V7Ge in I4/mmm
functional: PET-MAD-S 1.6 (machine-learned potential)
unit cell volume: 215.3 Å³
number of atoms in the cell: 16

LuNiSiN in P4/nmm
functional: DFT-r2SCAN
volume of the unit cell: 103.4 Å³
number of formula units Z: 2
volume per atom: 12.93 Å³

GeSi7C8 in C2
functional: DFT-r2SCAN
unit cell volume: 336.6 Å³
number of formula units Z: 2

In2O3 in R-3
functional: BLYP+D3(BJ)
cell volume (hexagonal axes): 424.1 Å³
number of formula units Z: 6

Ni2Ti in Cmcm
functional: DFT-PBEsol
cell volume: 143.4 Å³
number of formula units Z: 4

VTaZn3O8 in Cmc21
functional: DFT-HSE06
unit cell volume: 613.2 Å³
number of atoms in the cell: 52

Sr4GeTeI2 in P2/m
functional: DFT-r2SCAN
conventional cell volume (8 atoms): 311.2 Å³

InZn2Sb2 in P-3m1
functional: DFT-PBEsol
conventional cell volume (5 atoms): 121.5 Å³